First-principles data

1. orthorhombic SrSeO₃ (strontium selenite) (Pnma): DFT-r2SCAN E above hull 0.0 meV atom⁻¹, E_coh per atom 4.62 eV per atom, mass per unit volume 4.65 g cm⁻³
2. monoclinic Np₃FrO₉ (P2/m): DFT-r2SCAN E above hull 7 meV atom⁻¹, mass per unit volume 7.69 g cm⁻³, formation energy with SOC -3.058 eV per atom
3. trigonal HgKRbF₆ (P3m1): DFT-r2SCAN E above hull 3 meV atom⁻¹, E_coh per atom 2.82 eV per atom, mass per unit volume 4.96 g cm⁻³, formation energy with SOC -2.015 eV per atom
4. SrTeSe3 (Pnma): r2SCAN+rVV10 E above hull 23 meV atom⁻¹, E_coh per atom 3.48 eV per atom, mass per unit volume 5.58 g cm⁻³, formation energy with SOC -0.964 eV per atom
5. rhombohedral CoAgS₂ (R3̄m): DFT-r2SCAN E above hull 0.0 meV atom⁻¹, E_coh per atom 3.78 eV per atom, mass per unit volume 5.59 g cm⁻³
6. PrIn2Cl5 (Pnma): r2SCAN+rVV10 (remark: 4f levels left out) E above hull 12 meV atom⁻¹, mass per unit volume 4.10 g cm⁻³
7. BaP (P-62m): r2SCAN+rVV10 E above hull 3 meV atom⁻¹, E_coh per atom 4.13 eV per atom, mass per unit volume 4.23 g cm⁻³
8. Kurrol's salt (sodium metaphosphate) (P2₁/c): DFT-r2SCAN E above hull 7 meV atom⁻¹, E_coh per atom 5.00 eV per atom, mass per unit volume 2.64 g cm⁻³; vs measured: density = 2.54 g/cm³ (Kurrol's salt, monoclinic, single crystal, pycnometry or flotation)
9. monoclinic Ce₂LaRb₃Te₆ (C2/m): r2SCAN+rVV10 E above hull 0.0 meV atom⁻¹, E_coh per atom 4.23 eV per atom, mass per unit volume 4.99 g cm⁻³, formation energy with SOC -1.684 eV per atom
10. triclinic C₄H₈Li₂N₈O₁₀ (P1̄): r2SCAN+rVV10 E above hull 493 meV atom⁻¹, E_coh per atom 4.26 eV per atom, mass per unit volume 1.95 g cm⁻³
11. Rb2LiInBr6 (Fm-3m): r2SCAN+rVV10 E above hull 13 meV atom⁻¹, E_coh per atom 3.05 eV per atom, mass per unit volume 4.19 g cm⁻³
12. tetragonal CuLaTe₂ (P4̄2₁m): r2SCAN+rVV10 E above hull 231 meV atom⁻¹, E_coh per atom 4.34 eV per atom, mass per unit volume 5.95 g cm⁻³, formation energy with SOC -0.994 eV per atom